- Sc2HfTaC4 [P2/m]: DFT-r2SCAN energy above hull (E_hull) 50 meV per atom, cohesive energy (E_coh) 7.39 eV/atom, Fermi-level density of states 0.31 per eV per atom, Sommerfeld constant without mass enhancement 5.76 mJ/(mol K²), density ρ 8.51 g/cm³, energy of formation including the spin-orbit interaction -0.785 eV/atom
- Zn3Ga3Sn [P63/mmc]: DFT-r2SCAN energy above hull (E_hull) 129 meV per atom, cohesive energy (E_coh) 2.18 eV/atom, Fermi-level density of states 0.33 per eV per atom, Sommerfeld constant without mass enhancement 5.46 mJ/(mol K²), density ρ 6.74 g/cm³, energy of formation including the spin-orbit interaction 0.130 eV/atom
- SnPtSr [P-62m]: DFT-r2SCAN energy above hull (E_hull) 52 meV per atom, cohesive energy (E_coh) 4.46 eV/atom, Fermi-level density of states 0.41 per eV per atom, Sommerfeld constant without mass enhancement 2.94 mJ/(mol K²), density ρ 9.21 g/cm³, energy of formation including the spin-orbit interaction -0.852 eV/atom
- YBiTe [I4/mmm]: r2SCAN+rVV10 energy above hull (E_hull) 11 meV per atom, cohesive energy (E_coh) 4.32 eV/atom, Fermi-level density of states 0.11 per eV per atom, Sommerfeld constant without mass enhancement 0.78 mJ/(mol K²), density ρ 7.95 g/cm³, energy of formation including the spin-orbit interaction -1.182 eV/atom
- Ag8AuTe6 [R-3]: r2SCAN+rVV10 energy above hull (E_hull) 74 meV per atom, cohesive energy (E_coh) 2.95 eV/atom, Fermi-level density of states 0.38 per eV per atom, Sommerfeld constant without mass enhancement 13.5 mJ/(mol K²), density ρ 8.39 g/cm³, energy of formation including the spin-orbit interaction -0.005 eV/atom
- Ni12Nd2As7 [P-6]: DFT-r2SCAN energy above hull (E_hull) 3 meV per atom, Fermi-level density of states 0.47 per eV per atom, Sommerfeld constant without mass enhancement 23.5 mJ/(mol K²), density ρ 8.63 g/cm³
- Ag2La5 [C2/c]: DFT-r2SCAN energy above hull (E_hull) 42 meV per atom, cohesive energy (E_coh) 3.74 eV/atom, Fermi-level density of states 0.95 per eV per atom, Sommerfeld constant without mass enhancement 15.68 mJ/(mol K²), density ρ 6.52 g/cm³
- AlIr4Mn3 [Pmmm]: DFT-r2SCAN energy above hull (E_hull) 41 meV per atom, cohesive energy (E_coh) 5.80 eV/atom, Fermi-level density of states 0.46 per eV per atom, Sommerfeld constant without mass enhancement 8.64 mJ/(mol K²), density ρ 14.43 g/cm³, energy of formation including the spin-orbit interaction -0.561 eV/atom